DFT results

formula	space group	functional	result
hexagonal ThCu2In	P63/mmc, hexagonal	r2SCAN	ωp 3.43 eV; Fermi velocity vF (rms) 3.86 ×10⁵ m/s; ρ0 × λ 18.2 ×10⁻¹⁶ Ω m²; ωp,min 3.38 eV; highest plasma frequency ωp in any direction 3.52 eV; electrical resistivity times electron mean free path (ρ·λ) for transport along the best axis 15.9 ×10⁻¹⁶ Ω m²
CsK2InBr4	P2/m	r2SCAN+rVV10	me*[010] 0.50 m_0; electron m* at 5° relative to the c axis 0.68 m_0; electron mass in a direction 5° away from the perpendicular to the b–c plane 1.2 m_0